According to DFT (LDA), graphite (C) [P63/mmc] (+2.4% biaxial strain in the (0001) plane) has a strain energy per atom of 37.79 meV per atom and an average in-plane normal stress (+ tensile, − compressive) of 27.84 GPa.
At the CHGNet 0.3.0 (machine-learned potential) level, fcc La [Fm-3m] (-1% biaxial strain in the (001) plane) shows a strain energy per atom of -0.200 meV per atom and an average in-plane normal stress (+ tensile, − compressive) of 0.046 GPa.